Computed values

| Formula | Space group | System | Method | Remark | Result |
|---|---|---|---|---|---|
| ScAs3S6 | P2_1/m | positive charge carriers (holes) | HSE06 with spin–orbit coupling | - | S at carrier concentration 1e+18 cm⁻³ and T = 900 K 634 μV/K; S at carrier concentration 1e+19 cm⁻³ and T = 900 K 455 μV/K; S at carrier concentration 1e+20 cm⁻³ and T = 900 K 256 μV/K; S at carrier concentration 1e+21 cm⁻³ and T = 900 K 56 μV/K |
| Ba5Nb2O9(O2) | C2/c | - | r2SCAN meta-GGA | - | elastic constant C44 35.8 GPa; elastic constant C55 39.6 GPa; elastic constant C66 34.8 GPa; elastic constant C15 14.4 GPa; elastic constant C25 6.2 GPa; elastic constant C35 -0.9 GPa |
| hexagonal CoSn(0001) grown on rhombohedral ZnTiO3(0001) | - | - | r2SCAN+rVV10 | this method failed a lab check: work of separation | work of separation per unit area 1.37 J/m² |
| Y2RuZn16 | R3m | - | r2SCAN meta-GGA | - | ΔHf -0.27 eV atom⁻¹ |